First-principles data

formula, space group, theory, result
LaY2, #164, r²SCAN, elastic constant C11 69.0 GPa; elastic constant C12 18.3 GPa; elastic constant C13 11.7 GPa; elastic constant C33 76.7 GPa; elastic constant C44 19.2 GPa; elastic constant C14 -11.6 GPa
Ga2In3Sn3, #71, r²SCAN, elastic constant C44 8.9 GPa; elastic constant C55 12.5 GPa; elastic constant C66 3.6 GPa
As2BaMgSn, #36, r²SCAN+rVV10, elastic constant C11 77.9 GPa; elastic constant C12 23.8 GPa; elastic constant C13 17.9 GPa; elastic constant C22 47.5 GPa; elastic constant C23 34.0 GPa; elastic constant C33 74.8 GPa
ordered LaTe0.2S0.8, #71, r²SCAN+rVV10, elastic constant C11 131 GPa; elastic constant C12 21.8 GPa; elastic constant C13 86.4 GPa; elastic constant C22 193 GPa; elastic constant C23 21.7 GPa; elastic constant C33 132 GPa
Al2Au2Pd3, #12, r²SCAN, elastic constant C44 72.0 GPa; elastic constant C55 32.0 GPa; elastic constant C66 70.6 GPa; elastic constant C15 -6.4 GPa; elastic constant C25 6.6 GPa; elastic constant C35 15.5 GPa
RbAlF4, P4/mmm, r²SCAN, elastic constant C11 174 GPa; elastic constant C12 28.9 GPa; elastic constant C13 28.9 GPa; elastic constant C33 91.8 GPa; elastic constant C44 21.4 GPa; elastic constant C66 39.3 GPa
La2MgRhSr, #123, r²SCAN, elastic constant C11 87.3 GPa; elastic constant C12 28.8 GPa; elastic constant C13 19.4 GPa; elastic constant C33 60.7 GPa; elastic constant C44 16.3 GPa; elastic constant C66 14.8 GPa
Br2Yb, #60, r²SCAN+rVV10, elastic constant C11 36.7 GPa; elastic constant C12 26.2 GPa; elastic constant C13 22.5 GPa; elastic constant C22 45.4 GPa; elastic constant C23 22.9 GPa; elastic constant C33 46.2 GPa
C10H8I3N2Sb, #2, r²SCAN+rVV10, elastic constant C11 22.6 GPa; elastic constant C12 25.5 GPa; elastic constant C13 5.6 GPa; elastic constant C22 59.3 GPa; elastic constant C23 4.9 GPa; elastic constant C33 18.4 GPa
Cr2As3, C2/m, r²SCAN, elastic constant C44 59.1 GPa; elastic constant C55 63.2 GPa; elastic constant C66 80.6 GPa; elastic constant C15 26.7 GPa; elastic constant C25 -20.8 GPa; elastic constant C35 1.1 GPa
Fe6O13Sr4, #45, r²SCAN+U, elastic constant C11 238 GPa; elastic constant C12 110 GPa; elastic constant C13 70.4 GPa; elastic constant C22 142 GPa; elastic constant C23 87.3 GPa; elastic constant C33 246 GPa
Ca2Ga4InPt3, #115, r²SCAN, elastic constant C11 120 GPa; elastic constant C12 75.7 GPa; elastic constant C13 91.5 GPa; elastic constant C33 156 GPa; elastic constant C44 31.9 GPa; elastic constant C66 24.0 GPa